- orthorhombic barium dicarbide in Cmcm: DFT (r2SCAN) unit cell volume 250.3 Å³, number of atoms in the cell 12, volume per atom 20.86 Å³
- monoclinic Sc2InN3 in C2/m: PET-OMat-S (machine-learned potential) volume of the conventional unit cell (24 atoms) 288.6 Å³
- Cs2SnBr2I4 in I4/mmm: DFT (PBE) unit cell volume 825.8 Å³, number of atoms in the cell 18
- Pt2Ag in Cmmm: EAM (force field) cell volume V (12 atoms) 181.4 Å³
- orthorhombic K2PtS2 in Cmc21: revPBE0 unit cell volume 517.2 Å³, number of atoms in the cell 20, volume per atom 25.86 Å³
- B20 NiSi in P213: PET-OMat-S (machine-learned potential) unit cell volume 91.42 Å³, number of atoms in the cell 8, volume per atom 11.43 Å³
- monoclinic Li2CoFe3O6 in C2: r2SCAN+U unit-cell volume (24 atoms) 224.6 Å³
- orthorhombic Ga3BP3Sb in Pmm2: PET-OMAD-S (machine-learned potential) unit-cell volume (8 atoms) 155.2 Å³
- trigonal Ba2Zr2Ru7 in P-3m1: DFT (r2SCAN) unit cell volume (11 atoms) 247.1 Å³
- triclinic ordered Hf0.25Zr0.75O2 in P1: DFT (PBEsol) unit cell volume (12 atoms) 133.8 Å³
- monoclinic BaBeSiO2F4 in P21: DFT (r2SCAN) unit cell volume 1041 Å³, number of atoms in the cell 72
- tetragonal TiSi5Mo2Ru4 in I4/mmm: HISS unit cell volume (Z = 2) 307.2 Å³, volume per atom 12.80 Å³
- antiperovskite Sc3SnC: DFT (PBE) unit-cell volume 93.05 Å³, number of atoms in the cell 5
- MgAgAs in P4/nmm: hybrid DFT (HSE06) cell volume (6 atoms) 114.5 Å³
- tetragonal LaC in I4/mmm: DFT (r2SCAN) unit-cell volume (Z = 2) 81.84 Å³
- hexagonal Ga2TeS in P-6m2: MACE-MPA-0+D3(BJ) (machine-learned potential) unit cell volume 207.2 Å³, number of formula units Z 2, volume per atom 25.90 Å³